Computed values

When half-Heusler ZrCoBi is calculated with PBEsol, the lowest optical phonon at the zone centre (negative if imaginary) is 178.7 cm⁻¹, the mean linear thermal expansion coefficient at 300 K is 8.462 10⁻⁶/K, the mean Grüneisen parameter at 300 K is 1.677, the heat capacity at constant pressure at 300 K is 71.55 J/(mol K) and the entropy at 298.15 K is 100.11 J/(mol K).
We ran PBEsol on LuNi₂ Laves phase and found that its lowest optical phonon at the zone centre (negative if imaginary) is 117.7 cm⁻¹, its mean linear thermal expansion coefficient at 300 K is 11.61 10⁻⁶/K, its mean Grüneisen parameter at 300 K is 1.779, its heat capacity at constant pressure at 300 K is 73.68 J/(mol K) and its entropy at 298.15 K is 104.94 J/(mol K).